InSe(0001) (P63/mmc) covered by BaSe3(101) by r2SCAN+rVV10 with HSE06 band edges -> barrier height for holes going from BaSe3 to InSe 0.51 eV, barrier height for electrons going from InSe to BaSe3 1.24 eV
MgCdZn2Se4 (I-42m) by r²SCAN (remark: without LO-TO splitting) -> ω_max(Γ) 305 1/cm
hexagonal PtHf6Te2 (#189) by r²SCAN -> shortest Hf–Pt bond length 2.67 Å, shortest Hf–Te bond length 2.94 Å
rhombohedral Pt4La3 (#148) by r²SCAN -> bare Drude plasma energy 2.46 eV, lowest unscreened intraband plasma energy over electric-field directions 2.07 eV, energy of the lowest-lying plasmon 12.02 eV, percentage of solar radiation absorbed by an opaque slab 47 %, luminous transmittance T_lum for a 10 nm thin film 25 %, width of the photon-energy range with hyperbolic dispersion 0.00 eV
monoclinic InCuSeS (#9), In_Cu center, growth conditions most conducive to defect formation by r2SCAN with HSE06 band edges -> defect formation enthalpy with the Fermi energy at midgap 0.48 eV
orthorhombic In2CuMg (#63) by r²SCAN -> density of states at the Fermi energy 0.26 per eV per atom
triclinic Zr2CuNaF11(010) (#2), terminated by half a layer of CuF2, with F beneath by r²SCAN -> outward relaxation of surface Cu atoms relative to the slab center -0.95 Å
orthorhombic CaCr2O10P2 (#70) by r2SCAN+U -> shortest P–O bond length 1.53 Å, shortest Cr–O bond length 1.79 Å, shortest Ca–O bond length 2.35 Å